First-principles data

compound, symmetry, functional, result
ThPb, Pnma, r2SCAN, volume of the unit cell (8 atoms) 254.3 Å³
ZrTiTa2Mo6, Amm2, PET-OMat-S (machine-learned potential), volume of the unit cell (20 atoms) 336.5 Å³
Ni2Cu4Sn7Sb, Pm, PBEsol, volume of the unit cell (Z = 1) 269.4 Å³; volume per atom 19.25 Å³
rhombohedral YOF, R-3m, HSE06, "volume of the unit cell (hexagonal axes, Z = 6) 235.6 Å³; volume per atom 13.09 Å³"
3R-MoS2, R3m, PET-MAD-S 1.6+D3(BJ) (machine-learned potential), "volume of the unit cell (hexagonal axes, 9 atoms) 160.2 Å³"
ZrBi, P213, PBEsol, volume of the unit cell (Z = 4) 190.2 Å³
Nb2HgCl6, C2/m, rVV10, volume of the unit cell 435.8 Å³; number of formula units Z 2; volume per atom 24.21 Å³
Sc3C2Cl, P-3m1, PBE, volume of the unit cell (6 atoms) 90.70 Å³
In2PAs, P-4m2, PBEsol, volume of the unit cell 109.2 Å³; number of atoms in the cell 4; volume per atom 27.31 Å³
Hf2Zr2CN, Cmmm, PBEsol, volume of the unit cell 190.1 Å³; number of formula units Z 2; volume per atom 15.84 Å³
CrV2CN2, Fmmm, PBEsol, volume of the unit cell (24 atoms) 204.1 Å³
La6InSn2, P-62m, PBEsol, volume of the unit cell (9 atoms) 287.9 Å³